Calculated properties

formula, symmetry, functional, static dielectric constant
Ca2CuO2Br, #166, DFT (PBEsol), 8.3
TeSe2, P1, r2SCAN and r2SCAN+rVV10, 20.6